Simulation summary

Crystal	Symmetry	Theory	Result
Cu(NH3)Cl	I213, no. 199	r2SCAN+rVV10	unit cell volume 564.0 Å³; number of formula units Z 8
CdZnSeTe	P3m1, no. 156	Stillinger-Weber (force field)	conventional cell volume (4 atoms) 112.3 Å³
MgScPt4Ga2	Amm2, no. 38	GGA-PBEsol	volume of the unit cell 255.6 Å³; number of atoms in the cell 16
Ge3Si3C2	Pmm2, no. 25	r²SCAN	unit-cell volume 126.7 Å³; number of formula units Z 1
Mg2Mn3O8	R3m, no. 160	r2SCAN+U	unit cell volume (hexagonal axes, Z = 3) 418.5 Å³
BiGaAlAs3	C2221	DFT-LDA	volume of the conventional unit cell 624.3 Å³; number of atoms in the cell 24
Cd3Zn4S3Te4	R3m, no. 160	GGA-PBEsol	cell volume (hexagonal axes, Z = 3) 1115 Å³
Mg3ZnSe4	I-42m	r2SCAN+rVV10+SOC	volume of the conventional unit cell 401.9 Å³; number of formula units Z 2
TaFeB	P-62m, no. 189	GGA-PBE	conventional cell volume 99.09 Å³; number of formula units Z 3
KAu5	P6/mmm, no. 191	r²SCAN	unit cell volume (Z = 1) 128.3 Å³
rock-salt MgSe	Fm-3m	PET-MAD-S 1.6 (machine-learned potential)	unit-cell volume (Z = 4) 164.2 Å³
BaZnO2	R-3m, no. 166	rSCAN	volume of the unit cell (hexagonal axes) 268.6 Å³; number of atoms in the cell 12
Pd2Si	P-62m, no. 189	SCAN+rVV10	unit cell volume (Z = 3) 124.1 Å³
Zn4SnSiGe2N8	P1, no. 1	PBE+D3(BJ)	unit-cell volume 188.1 Å³; number of atoms in the cell 16
MoWN2	P-6m2, no. 187	PET-OMat-S (machine-learned potential)	volume of the unit cell 82.26 Å³; number of formula units Z 2
2H graphite (C)	-	GFN1-xTB (tight binding)	cell volume V (4 atoms) 34.02 Å³
HfZrC2	P4/mmm	r²SCAN	cell volume (4 atoms) 51.12 Å³; volume per atom 12.78 Å³
ZrAuGe2	P4/nmm, no. 129	MACE-MPA-0 (machine-learned potential)	conventional cell volume 146.2 Å³; number of formula units Z 2
spinel CaCr2O4	-	r2SCAN+U	unit cell volume 656.9 Å³; number of formula units Z 8; volume per atom 11.73 Å³
Ba4Ir2CuAu	Pm, no. 6	GGA-PBEsol	conventional cell volume (Z = 1) 281.5 Å³; volume per atom 35.18 Å³
BaB6	Pm-3m	r²SCAN	unit cell volume (Z = 1) 77.72 Å³
A15 Nb3Al	-	r2SCANh	volume of the conventional unit cell 138.2 Å³; number of atoms in the cell 8
Fe5Ni4Si3	Imm2, no. 44	HISS	volume of the unit cell (Z = 2) 274.5 Å³; volume per atom 11.44 Å³
NaCu2Ta4O12	P-4m2	r²SCAN	conventional cell volume (38 atoms) 435.1 Å³